Task: estimate the r2SCAN+rVV10 result for amorphous In76Ga18Zn6 oxide (remark: a learned potential made the glass).
Answer: vibrational entropy at 300 K 2.67 k_B per atom and zero-point energy 61.5 meV/atom

Task: estimate the r²SCAN result for amorphous Mg0.4Ti0.21Zr0.18B0.21 (remark: a learned potential made the glass; the alloy has partly unmixed).
Answer: vibrational entropy at 300 K 3.22 k_B per atom and zero-point energy 47.5 meV/atom

Task: estimate the r2SCAN+rVV10 result for amorphous Zn66Ga17Ge17 oxide (remark: a learned potential made the glass).
Answer: vibrational entropy at 300 K 2.62 k_B per atom and zero-point energy 64.6 meV/atom

Task: estimate the r²SCAN result for amorphous Zr0.66Si0.34 (remark: a learned potential made the glass).
Answer: vibrational entropy at 300 K 3.73 k_B per atom and zero-point energy 36.4 meV/atom